Simulation summary

Y2ZrO5 (P21/c)
functional: DD-RSH-CAM with spin-orbit coupling
calculated bandgap difference (lowest direct − fundamental, DD-RSH-CAM): 0.00 eV